Computed values

Meep, on r2SCAN gives TiTaN (space group P3m1) a WGP ER (λ = 248 nm) of 31.6 dB and a transmittance of the wire-grid polariser at a wavelength of 248 nm of 45 %. Meep, on r2SCAN gives VFe6Ge (space group P4/mmm) a WGP ER (λ = 248 nm) of 25.4 dB and a transmittance of the wire-grid polariser at a wavelength of 248 nm of 48 %.